| Formula | Space group | Case | Method | Remark | Result |
|---|---|---|---|---|---|
| titanite-type CaAlTaO₅ | - | neutral Al vacancy, Al-rich | r2SCAN meta-GGA | - | unrelaxed formation energy E_f 13.83 eV; Δμ_tot 1 μ_B |
| double perovskite Ba₂TmNbO₆ | - | La replacing Ba | r²SCAN with HSE06 band edges | further charges may be stable | ZPL for capture of a valence-band hole (initial charge state 0) 4.02 eV; Franck–Condon shift for hole capture at charge 0 0.86 eV; mean energy of the phonons coupled to hole capture by a centre of charge 0 77 meV; lower bound to the Huang-Rhys S factor for hole capture at a centre in charge state 0 11.1; classical barrier for nonradiative hole capture in charge state 0 2.93 eV; free-to-bound emission peak (radiative hole capture, initial q = 0) 3.17 eV |
| glassy Sr₀.₂Ti₀.₂O₀.₆ | - | electrons trapped by the film itself, mean over sites | HSE06 hybrid DFT | this method failed its lab check; a learned potential made the glass | effective U for charge state -1 1.06 eV |
| Cu₂CdO₄ | I4₁/amd | n-type conduction | HSE06 + SOC | - | 600 K Seebeck coefficient when doped to 1e+18 carriers per cubic centimeter -715 μV/K; 600 K Seebeck coefficient when doped to 1e+19 carriers per cubic centimeter -517 μV/K; 600 K Seebeck coefficient when doped to 1e+20 carriers per cubic centimeter -320 μV/K; 600 K Seebeck coefficient when doped to 1e+21 carriers per cubic centimeter -139 μV/K |
| MgAl₂S₄/ZrNCl vdW heterojunction | - | - | r²SCAN+rVV10 with HSE06 band edges | - | band offset CBM(top layer) − CBM(bottom layer) 1.624 eV |
| Cu₂CdSiTeSe₃ | Cm | - | r²SCAN shifted to the HSE06 gap | - | calculated optical absorption onset relative to Eg 0.07 eV; lowest photon energy with direct absorption coefficient α_dir ≥ 10 μm⁻¹ 2.49 eV; direct optical absorption coefficient α at λ = 589 nm 5.6 per μm; ideal solar cell efficiency η (thickness L = 0.5 μm, direct absorption) 30.6 % |
| ZrGeTe3 | Pnma | - | r²SCAN+rVV10 | - | 4d orbital population per Zr atom (occupied states) 2.8; barycentre of the filled part of the Zr 4d band referenced to the valence band edge Ev -2.87 eV; 4s orbital population per Ge atom (occupied states) 1.8; barycentre of the filled part of the Ge 4s band referenced to the valence band edge Ev -7.50 eV; 4p orbital population per Ge atom (occupied states) 2.2; 5s orbital population per Te atom (occupied states) 1.8 |
| β-InSe | P63/mmc | N on Se's site, in the growth that favours it most | r²SCAN+rVV10 with HSE06 band edges | - | energy of defect formation with the Fermi level at the gap centre 2.33 eV |
| CaIrB | P6̄m2 | - | r2SCAN meta-GGA | - | plasma energy ħω_p 5.12 eV; root mean square (RMS) electron velocity on the Fermi surface 7.12 ×10⁵ m/s; resistivity–mean free path product (ρλ) 15.2 ×10⁻¹⁶ Ω m²; ħω_p,min 2.71 eV; highest plasma frequency ωp in any direction 5.97 eV; best-axis ρλ 12.0 ×10⁻¹⁶ Ω m² |
| BaZnInBi2 | C2/m | - | HSE06 hybrid DFT | - | calculated band gap 0.00 eV |
| cassiterite (SnO₂) | - | In replacing Sn, in the growth that favours it most | r²SCAN with HSE06 band edges | further charges may be stable | energy of defect formation with the Fermi level at the gap centre 1.54 eV |
| ErNiGa₄ | Cmcm | - | r2SCAN meta-GGA | - | dimensionless electron–phonon coupling (EPC) strength λ 0.47; Σλ_ν/λ for the three lowest phonon branches (ν = 1–3) 20 %; Tc (superconducting, no 4f moments) 0.63 K; SC transition temperature including gap anisotropy in the absence of 4f moments 0.72 K; superconducting transition temperature from the McMillan equation without 4f moments 0.73 K; superconducting Tc^AD with 4f magnetism ignored 0.74 K |
| Al₂CrS₄ | I4̄ | at 300 K | r2SCAN meta-GGA | - | lattice thermal conductivity κL 6.6 W m⁻¹ K⁻¹; κL (isotopically pure) 6.7 W m⁻¹ K⁻¹; lattice contribution to the thermal conductivity with 100 nm grains 3.8 W m⁻¹ K⁻¹; phononic thermal diffusivity 4.1 mm²/s; CV 1.62 MJ/(m³ K); heat-capacity-weighted mean anharmonic linewidth relative to frequency (%) 1.3 |
| RbInO | C2/m | - | r²SCAN+rVV10 | - | first-neighbor distance r(In–O) 2.21 Å; first-neighbor distance r(Rb–O) 2.87 Å |
| GaO | Immm | +4.5% biaxial strain in the (001) plane, other dimensions held | PBEsol+SOC | - | calculated smallest direct gap 1.112 eV |
| GaIn₃As₄ | P3̄m1 | +1.5% shear strain between [1-100] and [0001] | CHGNet 0.3.0 (machine-learned potential) | - | strain energy 0.085 meV/atom; tangential stress 0.110 GPa |